Computed values

Zr$_2$Ge (P-62m, hexagonal), neutral point defect $\mathrm{V_{Zr}}$, Wyckoff site 3g, x = 0.74, y = 0, z = 0.5, zirconium-rich environment | r²SCAN | formation energy E$_f$: 2.95 eV